First-principles data

[r2SCAN+rVV10] TiPbO₄ (space group C2/c, no. 15): calculated energy gap = 1.85 eV
[r²SCAN] D019 Ni₃Zr: Re(ε) at 633 nm = 5.9, ε_2 at 633 nm = 33
[rVV10] I (space group P2/c, no. 13), (001)-plane biaxial strain: +1%: lowest zone-center optical phonon frequency (negative if imaginary) = 30.70 cm^-1
[r²SCAN] Zn₄Au₂La₃ (space group C2/m, no. 12): calculated E_gap with SO coupling = 0.00 eV
[r²SCAN] AlZr₄C₃ (space group P6₃/mmc, no. 194): surface energy of the easiest face's energetically favored termination at the upper limit of the C chemical potential = 1.99 J m⁻², electron work function for the energetically most favorable surface orientation and termination in the carbon-rich limit = 4.54 eV
[r²SCAN] AlGaMgO₄ (space group Imma, no. 74), neutral O vacancy: vacancy-induced change in total magnetic moment = 0.00 μB
[r2SCAN+rVV10] sodium telluride (110) (Fm3̄m) grown on strontium oxide (100) (Fm3̄m), fit 2: work of interfacial separation = 0.379 J m⁻², shortest nearest-neighbour distance across the interface = 2.57 Å, interfacial dipole = 1.05 eV
[LDA] Rb2MnCl4 (space group I4/mmm) (remark: doubtful: it includes the strain energy of another functional's geometry): heat of formation = -1.67 eV per atom
[r²SCAN] GeO₂ (space group I4/m, no. 87): heat of formation = -1.75 eV per atom [measured: GeO2 (phase not stated): formation enthalpy = -2.005 eV/atom (crystalline)]
[r²SCAN] GaIn₂Zn (space group R3m, no. 160): free-carrier plasma frequency = 8.60 eV, root-mean-square Fermi velocity = 13.2 ×10⁵ m/s, ρ_0λ product = 9.23 ×10⁻¹⁶ Ω m², ħω_p,min = 8.10 eV, ħω_p (max) = 9.52 eV, product of bulk resistivity and mean free path (ρ_0λ) along the optimal axis = 7.89 ×10⁻¹⁶ Ω m²
[r2SCAN+rVV10] Bi₂InLa (space group P4/mmm, no. 123): electronic density of states at the Fermi level N(E_F) = 0.53 per eV per atom
[r²SCAN] Rh₄CaP₂ (space group P4₂/mnm, no. 136): imaginary dielectric function ε_2 (interband only) at 3 eV = 10, imaginary dielectric function ε_2 (interband only) at 5 eV = 5.8